{"formula": "Cd4Se3S", "sg": "Pmm2", "xc": "DD-r2SCANH with spin-orbit coupling", "calculated E_gap [eV]": 1.90}
{"formula": "PbInCrCl6", "sg": "P312", "xc": "r2SCAN+U+rVV10", "average Bader volume per Pb atom [Å3]": 24.8, "average Bader volume per In atom [Å3]": 30.5, "average Bader volume per Cr atom [Å3]": 9.3, "average Bader volume per Cl atom [Å3]": 31.6}
{"formula": "a-Al2O3 with a crystalline Zr3HfN4 metal gate, interfacial oxygen 2 nm⁻²", "xc": "r2SCAN with HSE06 band edges", "remark": "a learned potential made the glass; doubtful", "p-SBH [eV]": 4.612}
{"formula": "C8H10N4NiO6S2", "sg": "P-1", "xc": "r2SCAN+rVV10", "unsigned quadrupole coupling constant (QCC) of S [MHz]": 34.6, "max. NQR freq. (S) [MHz]": 17.7}
{"formula": "ZrNb10N", "sg": "P4/nmm", "xc": "r2SCAN meta-GGA", "density ρ [g/cm^3]": 8.35, "E_hull (compound itself excluded from the hull) [meV per atom]": 13, "cohesive energy of the solid [eV atom⁻¹]": 6.55, "DOS at the Fermi level [per eV per atom]": 1.08}
{"formula": "a-In–Ga–Al–O (27.6 at.% In, 8.4 at.% Ga, 4 at.% Al and 60 at.% O)", "xc": "r2SCAN+rVV10", "remark": "a learned potential made the glass", "harmonic cV at 500 K [J g⁻¹ K⁻¹]": 0.465, "harmonic cV at 600 K [J g⁻¹ K⁻¹]": 0.479}
{"formula": "copper(II) metasilicate (CuSiO3)", "sg": "Pmma", "case": "neutral vacant oxygen site, 4j site at (0.09, 0.5, 0.22), O-rich conditions", "xc": "r2SCAN+rVV10", "E_f [eV]": 4.69}
{"formula": "Sc2BiAs (scandium bismuth arsenide)", "sg": "P4/nmm", "xc": "r2SCAN meta-GGA", "calculated E_gap [eV]": 0.00}
{"formula": "Sr2Pd2Ge (strontium palladium germanide)", "sg": "Fdd2", "xc": "r2SCAN meta-GGA", "ωp [eV]": 0.93, "RMS Fermi velocity [×10⁵ m/s]": 3.16, "product of electrical resistivity ρ and carrier mean free path λ [×10⁻¹⁶ Ω m²]": 202, "lowest Drude plasma frequency [eV]": 0.67, "ωp,max [eV]": 1.28, "resistivity–mean free path product along the best axis [×10⁻¹⁶ Ω m²]": 130}
{"formula": "Ag2GaBS4", "sg": "I-4", "xc": "r2SCAN's bands fitted to HSE06's (with spin-orbit coupling)", "band gap used in the calculation (HSE06 with spin-orbit coupling) [eV]": 2.80}
{"formula": "intermetallic Zr3Ir2Sn3", "sg": "P-62m", "xc": "r2SCAN meta-GGA", "G [GPa]": 54.1, "Young modulus [GPa]": 143, "transverse contraction ratio": 0.33, "density ρ [g/cm^3]": 10.4, "hydrostatic bulk modulus [GPa]": 137, "universal elastic anisotropy index": 0.95}
{"formula": "intermetallic TiPt7", "sg": "I4/mmm", "xc": "DFT-LDA", "density of states within about 0.2 eV of the Fermi energy [states/eV per atom]": 0.898}
{"formula": "La2Pd4AuP3 (lanthanum palladium gold phosphide)", "sg": "P-4m2", "xc": "r2SCAN meta-GGA", "ΔHf [eV atom⁻¹]": -0.94}
{"formula": "intermetallic La6Cu5Au", "sg": "Immm", "xc": "r2SCAN meta-GGA", "DOS at the Fermi level [per eV per atom]": 0.75}
{"formula": "LiSr2(CN2)Br3", "sg": "Fd-3m", "xc": "r2SCAN meta-GGA", "quadrupole asymmetry parameter for bromine": 0.19, "unsigned quadrupole coupling constant (QCC) of Br [MHz]": 28.7, "max. NQR freq. (Br) [MHz]": 14.4}
{"formula": "intermetallic TiMn3", "sg": "Cm", "xc": "r2SCAN meta-GGA", "Ti 3d PDOS at EF (states/eV/Ti atom)": 0.70, "Mn 3d PDOS at EF (states/eV/Mn atom)": 0.41}
{"formula": "MgAl2O4 spinel", "sg": "Fd-3m", "case": "Li on Mg's site", "xc": "HSE06 hybrid DFT", "remark": "further charges may be stable", "emission FWHM at 300 K for electron capture in charge state 0 [eV]": 0.85}
{"formula": "SrLaNi2P2 (strontium lanthanum nickel phosphide)", "sg": "P-3m1", "xc": "r2SCAN meta-GGA", "Re εr at 633 nm wavelength": 0.67, "absorptive part ε2 of the complex permittivity for 633 nm light": 14}
{"formula": "NiAuSe4 (nickel gold selenide)", "sg": "P2/m", "xc": "r2SCAN with spin–orbit coupling", "orbital moment μL of Ni for b-axis magnetisation [Bohr magnetons]": 0.051, "orbital moment μL of Au for b-axis magnetisation [Bohr magnetons]": -0.002}
{"formula": "ZrCoGe", "sg": "Pnma", "case": "+2% uniaxial strain along [010], other dimensions held", "xc": "r2SCAN meta-GGA", "mean nearest-neighbour distance [Å]": 2.515, "minimum distance from Zr to its nearest neighbors [Å]": 2.749, "largest Zr–ligand distance in the first coordination shell [Å]": 3.537}
{"formula": "Hf2TaGe6 (hafnium tantalum germanide)", "sg": "C222", "xc": "r2SCAN meta-GGA", "G [GPa]": 106, "Young modulus [GPa]": 253, "transverse contraction ratio": 0.20, "density ρ [g/cm^3]": 10.6, "hydrostatic bulk modulus [GPa]": 138, "universal elastic anisotropy index": 0.15}
{"formula": "Pm-3m Ca3PN(110) on P63/mmc MoS2(0001)", "xc": "r2SCAN+rVV10", "work of interfacial separation [J m⁻²]": 0.69, "minimum interfacial distance [Å]": 2.85}
{"formula": "MgPt5As", "sg": "P4/mmm", "case": "neutral Mg vacancy, Mg-rich", "xc": "r2SCAN meta-GGA", "E_f [eV]": 3.95}
{"formula": "Ta2AlC MAX phase", "case": "T = 600 K", "xc": "r2SCAN meta-GGA", "remark": "metallic, and in good metals electrons carry most of the heat; by r2SCAN, their part is 55 W/(m K) at 300 K; the lattice part leaves out scattering by electrons, so may be too high", "lattice thermal conductivity (κl) along [100] [W/mK]": 22, "lattice thermal conductivity along the b axis [W/mK]": 22, "c-axis lattice thermal conductivity [W/mK]": 9.7}